Simulation summary

When Al₃WHf₂ (#166) is calculated with optB86b-vdW, the unit cell volume (hexagonal axes, 18 atoms) is 313.0 Å³. We ran AM05 on TaAl2 (P6222) and found that its unit cell volume is 147.8 Å³, its number of formula units Z is 3 and its volume per atom is 16.43 Å³.